Simulation summary

formula & symmetry & theory & remark & result \\
\hline
Sr11CdV24O72 & Pm & r2SCAN & - & M_tot per f.u. 0.00 μB \\
tetragonal Li2LaAg2 & I4/mmm, tetragonal & r2SCAN & - & total magnetic moment per formula unit 0.00 μB \\
triclinic Zn2P2Se6 & P-1, triclinic & vdW-DF3-opt2 & - & net magnetic moment 0.00 μB per formula unit \\
trigonal La4S2Br3 & P-3m1, trigonal & r2SCAN+rVV10 & - & net moment per formula unit 0.00 μB \\
orthorhombic DyScRu4Si2C2 & Amm2, orthorhombic & r2SCAN & 4f moments left out & magnetic moment 0.00 μB per formula unit \\
orthorhombic MnFePtCo5 & Pmmm, orthorhombic & LDA & another spin order may be lower & M_tot 9.64 μB per formula unit \\
monoclinic LiCu5P2S8 & Pm, monoclinic & r2SCAN & - & total magnetic moment per formula unit 0.00 μB \\
tetragonal ZrSiTe & P4/nmm, tetragonal & r2SCAN+rVV10 & - & magnetic moment per formula unit 0.00 μB \\
cubic TlMg12Zn3Se16 & I-43m, cubic & r2SCAN & the magnetic order is undecided & net magnetic moment 0.00 μB per formula unit \\
Ca2MgZnN & P4/mmm & r2SCAN & - & magnetic moment per formula unit 0.00 μB \\
tetragonal Nb3Co & P4/mmm, tetragonal & r2SCAN & another spin order may be lower & M_tot 1.20 μB per formula unit \\
tetragonal BaMnTaO5 & P4/mmm, tetragonal & r2SCAN+U & - & net magnetic moment 0.00 μB per formula unit \\
cubic MgMnNi2 & Fm-3m, cubic & PBE & - & net magnetic moment 4.5 μB/formula unit \\
cubic Cr4AgZnO8 & F-43m, cubic & r2SCAN & another spin order may be lower & M_tot per f.u. 11.00 μB \\
rhombohedral Cs4MgF6 & R-3c, rhombohedral & r2SCAN+rVV10 & - & total spin moment per formula unit 0.00 μB \\
tetragonal PbRuO3 & I4/mcm, tetragonal & RPBE & another spin order may be lower & magnetic moment 1.21 μB/formula unit \\